Co1 Cs1 Mo2 O8 (space group C2/m, #12) was studied in r²SCAN+U, where its net magnetic moment equals 0.00 μB/atom. Co1 Re1 V2 (space group P4/mmm, #123) was studied in r2SCAN, where its formation energy equals -0.27 eV/atom. Within r2SCAN, the Si(110)–Ni<sub>2</sub>Si interface, with Te segregation is found to have an interface energy of 1.21 J/m². Nb1 Pt9 Ti2 (space group P4/mmm, #123) was studied in r2SCAN, where its net magnetic moment equals 0.00 μB/atom. In2Al2P3Sb (space group R3m) was studied in HSE06, where its lowest optical phonon at the zone centre (negative if imaginary) equals 45.74 cm⁻¹. Ta<sub>Te</sub> in O19 Ta6 Te2 (space group P6<sub>3</sub>/m, #176) (growth conditions giving the lowest defect formation energy) was studied in r²SCAN+rVV10 with HSE06 band edges (remark: further charges may be stable), where its formation energy with Fermi level at valence band top (charge 0) equals 2.70 eV. Hf1 In2 Li2 Pd2 Sc1 (space group P-4m2, #115) was studied in r2SCAN, where its states at the Fermi level equals 0.47 per eV per atom. Within r2SCAN, Al1 Pd2 (space group Pnma, #62) is found to have a shear modulus of 58 GPa and a Young's modulus of 156 GPa. Ba1 Sc1 Te3 (space group Pnma, #62) was studied in r²SCAN+rVV10, where its states at Fermi level with spin-orbit coupling equals 0.45 per eV per atom. Within PET-OMat-S (machine-learned potential), C4 Mo1 Nb2 W1 (space group P3m1, #156) is found to have a formation energy of -0.19 eV/atom. P-6m2 MoC(11-20) on Pnma Ni<sub>2</sub>Ge(001), coincidence cell 3 was studied in r²SCAN+rVV10, where its work of separation equals 4.40 J/m², its shortest distance across equals 1.84 Å and its contact potential equals -0.452 eV. Within r²SCAN+D4, Bi2 Ir1 (space group P-1, #2) is found to have a formation energy of -0.02 eV/atom. Ge1 Pt1 S1 (space group P2<sub>1</sub>3, #198) was studied in r2SCAN, where its quadrupole coupling size (S) equals 0.452 MHz and its highest NQR line (S) equals 0.226 MHz. Ca5Sb3F (space group I4/mcm) (at 300 K) was studied in r²SCAN+rVV10, where its lattice thermal conductivity within one 100 nm grain (a) equals 1.0 W/(m K), its lattice thermal conductivity within one 100 nm grain (b) equals 1.0 W/(m K) and its lattice thermal conductivity within one 100 nm grain (c) equals 1.1 W/(m K). Within HSE06, on the structure from r²SCANh, of the electrons alone, at long wavelengths, Al2 Ga3 La3 O14 Sn1 (space group P321, #150) is found to have a refractive index in HSE06 of 1.866 and a birefringence in HSE06 of 0.001. Li1 Mo1 O7 P2 (space group P2<sub>1</sub>, #4) was studied in r²SCAN+U, where its site moments (Mo) equals 1.77 μB. Y1 Zn4 (space group Cmcm, #63) was studied in r2SCAN, where its shear modulus equals 25.1 GPa, its Young's modulus equals 68.7 GPa, its Poisson ratio equals 0.37, its density equals 6.59 g/cm³, its hydrostatic bulk modulus equals 85.2 GPa and its universal anisotropy index equals 5.0. Within r2SCAN, CsLiCl2 (space group P4/nmm) is found to have a shear modulus of 8 GPa and a Young's modulus of 22 GPa. Ge3 Pb2 (space group Imma, #74) was studied in LDA, where its density of states within about 0.2 eV of the Fermi level equals 0.142 states/eV per atom. Ga1 In2 Zr1 (space group I4/mmm, #139) was studied in r2SCAN, where its lowest optical phonon at the zone centre (negative if imaginary) equals 86.68 cm⁻¹. Within r²SCAN+rVV10, Cs3 S3 Sb1 (space group P2<sub>1</sub>3, #198) is found to have a quadrupole coupling size (S) of 24.8 MHz and a highest NQR line (S) of 12.4 MHz. Al3 Ga7 (space group C2/m, #12) was studied in r2SCAN, where its mean Bader charge (Ga) equals -0.28 e and its mean Bader charge (Al) equals 0.65 e. C<sub>13</sub>H<sub>16</sub>O<sub>2</sub> (space group P-1, #2) was studied in r²SCAN with spin–orbit coupling, where its valence spin splitting equals 0.00 meV, its valence spin splitting coefficient α equals 0.00 eV Å, its conduction spin splitting equals 0.00 meV and its conduction spin splitting coefficient α equals 0.00 eV Å. Within r²SCAN+rVV10, Ir1 Pd2 Te6 (space group C2/m, #12) is found to have a calculated band gap of 0.00 eV.